DFT results

According to r2SCAN, Ga3Ge [P63/mmc] has a cell volume V of 144.7 Å³, a number of atoms in the cell of 8 and a volume per atom of 18.08 Å³. According to PET-OMat-S (machine-learned potential), CaMg6Gd [P-6m2] has a cell volume V (8 atoms) of 209.5 Å³ and a volume per atom of 26.19 Å³. According to GFN1-xTB (tight binding), In₂Al₃As₄P [Imm2] has a cell volume V of 466.3 Å³ and a number of formula units Z of 2. At the r2SCAN level, Fe₄P [Pm-3m] (remark: doubtful) shows a unit cell volume of 72.14 Å³, a number of atoms in the cell of 5 and a volume per atom of 14.43 Å³.